Crystal & Symmetry & Method & Unit cell volume (Z = 2) [Å³] \\
\hline
WAuNi2 & I-4m2 & DFT (LDA) & 103.1 \\